When LaTeCl (space group P4/nmm) is calculated with r2SCAN+D4 with independent particles and HSE06's gap, the polarization anisotropy of the absorption onset is 0.73 eV.
We ran r2SCAN+rVV10 with independent particles and r2SCAN+rVV10's gap on CsBrF6 (space group R-3) (gap: own, wavelength: 589, thickness: 500) and found that its polarization anisotropy of the absorption onset is 0.04 eV, its abs. coeff. (589 nm) is 0.00 per μm, its independent-particle electronic dielectric constant is 3.23 and its νd is 14.9.
When KReO4 (space group I4_1/a) (gap: HSE06, wavelength: 589, thickness: 500) is calculated with r2SCAN with independent particles and HSE06's gap, the polarization anisotropy of the absorption onset is 0.03 eV, the abs. coeff. (589 nm) is 0.00 per μm, the independent-particle electronic dielectric constant is 3.35 and the νd is 31.4.
When rhombohedral CsGeCl3 (gap: G0W0, wavelength: 589, thickness: 500) is calculated with r2SCAN+rVV10 with independent particles and G0W0's gap, the polarization anisotropy of the absorption onset is 0.08 eV, the abs. coeff. (589 nm) is 0.00 per μm, the independent-particle electronic dielectric constant is 3.66 and the νd is 15.8.
We ran r2SCAN+rVV10 with independent particles and r2SCAN+rVV10's gap on LiVO3 (space group R3c) (gap: own, wavelength: 589, thickness: 500) and found that its polarization anisotropy of the absorption onset is 0.00 eV, its abs. coeff. (589 nm) is 0.00 per μm, its photovoltaic efficiency limit for an absorber thickness of 500 nm is 4.2 %, its independent-particle electronic dielectric constant is 6.65 and its νd is 6.5.
We ran r2SCAN with independent particles and HSE06's gap on Sr4SnTe5 (space group Imm2) (gap: HSE06, wavelength: 589, thickness: 500) and found that its polarization anisotropy of the absorption onset is 1.40 eV, its abs. coeff. (589 nm) is 13.41 per μm, its photovoltaic efficiency limit for an absorber thickness of 500 nm is 32.9 % and its independent-particle electronic dielectric constant is 7.71.
We ran r2SCAN+rVV10 with independent particles and HSE06's gap on TlAgTe (space group Pnma) (gap: HSE06, wavelength: 589, thickness: 500) and found that its polarization anisotropy of the absorption onset is 0.09 eV, its abs. coeff. (589 nm) is 34.11 per μm, its photovoltaic efficiency limit for an absorber thickness of 500 nm is 26.2 % and its independent-particle electronic dielectric constant is 14.33.
We ran r2SCAN+D4 with independent particles and HSE06's gap on W2O5Cl2 (space group C2/m) and found that its polarization anisotropy of the absorption onset is 1.02 eV.
We ran r2SCAN with independent particles and HSE06's gap on BaS2 (space group I4/mcm) (gap: HSE06, wavelength: 589, thickness: 500) and found that its polarization anisotropy of the absorption onset is 0.29 eV, its abs. coeff. (589 nm) is 0.00 per μm, its photovoltaic efficiency limit for an absorber thickness of 500 nm is 4.5 % and its independent-particle electronic dielectric constant is 4.89.
We ran r2SCAN+U with independent particles and HSE06's gap on FeO (space group C2/m) (gap: HSE06, wavelength: 589, thickness: 500) and found that its polarization anisotropy of the absorption onset is 0.58 eV, its abs. coeff. (589 nm) is 0.00 per μm, its photovoltaic efficiency limit for an absorber thickness of 500 nm is 4.1 % and its independent-particle electronic dielectric constant is 3.21. In experiments on FeO (rocksalt, Fm-3m), the electronic permittivity is 9.6 (nonstoichiometric Fe1-xO, infrared).
When NbSe2Cl2 (space group C2/m) (gap: HSE06, wavelength: 589, thickness: 500) is calculated with r2SCAN with independent particles and HSE06's gap, the polarization anisotropy of the absorption onset is 0.79 eV, the abs. coeff. (589 nm) is 1.18 per μm, the photovoltaic efficiency limit for an absorber thickness of 500 nm is 18.7 % and the independent-particle electronic dielectric constant is 6.21.